Calculated properties

formula & space group & theory & result \\
\hline
Ba2Ni2PdO5 & I-4m2 & r2SCAN & volume of the unit cell 312.6 Å³; number of formula units Z 2; volume per atom 15.63 Å³ \\
InAl4N4As & R3m & MS2 & unit cell volume (hexagonal axes, 30 atoms) 401.0 Å³ \\
RuNi2Al3 & P-3m1 & r2SCAN & conventional cell volume 73.76 Å³; number of atoms in the cell 6 \\
SrGe2 & P-3m1 & HSE06 & volume of the conventional unit cell 76.32 Å³; number of atoms in the cell 3 \\